Simulation summary

PdSbO₄ (space group Cmmm, no. 65) was studied in DFT-r2SCAN, where its mean-field transition temperature TMF equals 258 K, its TCW equals 156 K, its magnon bandwidth W equals 317 meV and its largest spin-wave velocity equals 43 km/s.
CsZnCrSe₃ (space group P2₁/m, no. 11) was studied in r2SCAN+rVV10, where its mean-field transition temperature TMF equals 299 K, its TCW equals 299 K, its magnon bandwidth W equals 79 meV, its spin wave stiffness D equals 18 meV Å² and its exchange stiffness parameter equals 0.14 pJ/m.
cubic K₂MnF₆ was studied in r2SCAN+U, where its mean-field transition temperature TMF equals 0.84 K, its TCW equals -2.5 K, its magnon bandwidth W equals 0.29 meV and its largest spin-wave velocity equals 0.18 km/s.
Sr₂GdCu₂GaO₇ (space group Ima2, no. 46) was studied in DFT-r2SCAN, where its mean-field transition temperature TMF equals 371 K, its TCW equals -13 K and its magnon bandwidth W equals 429 meV.
Within DFT-r2SCAN, ScTi₂Mo (space group P4/mmm, no. 123) is found to have a mean-field transition temperature TMF of 385 K and a TCW of 280 K.
Within DFT-r2SCAN, Y₃MgFe (space group C2/m, no. 12) (remark: With all its spins parallel, the crystal lies 24 meV per spin above this order in r2SCAN, which is far more than in the model. So its spins don't follow the model, and none of these values can be relied on) is found to have a mean-field transition temperature TMF of 1240 K, a TCW of 1210 K, a magnon bandwidth W of 374 meV, a largest spin-wave velocity of 14 km/s and a lowest magnon velocity of 4.4 km/s.
YScIn2 (space group Pmmm) was studied in DFT-r2SCAN, where its mean-field transition temperature TMF equals 283 K, its TCW equals 200 K and its magnon bandwidth W equals 720 meV.
Cu2RhBr6 (space group C2/m) was studied in DFT-r2SCAN, where its mean-field transition temperature TMF equals 76 K, its TCW equals 76 K and its magnon bandwidth W equals 136 meV.